When ZnLa$_3$N [#167] is calculated with r2SCAN+rVV10, the plasmonic quality −ε1/ε2 at 633 nm is 0.12, the sunlight absorbed by an opaque piece is 44 %, the daylight through a 10 nm film is 27 %, the width of hyperbolic range is 0.00 eV and the mean interband ε2 from 800 to 2500 nm is 34.